At the DFT-r2SCAN level, W3IrB3 in Cmcm, #63 shows an interband ε2 (0.5 eV) of 80, an interband ε2 (0.75 eV) of 60, an interband ε2 (1 eV) of 52, an interband ε2 (1.25 eV) of 46, an interband ε2 (1.5 eV) of 36 and an interband ε2 (2 eV) of 30.
At the DFT-r2SCAN level, Sc2IrAl3 in P63/mmc, #194 shows an interband ε2 (0.5 eV) of 45, an interband ε2 (0.75 eV) of 43, an interband ε2 (1 eV) of 37, an interband ε2 (1.25 eV) of 27, an interband ε2 (1.5 eV) of 25 and an interband ε2 (2 eV) of 24.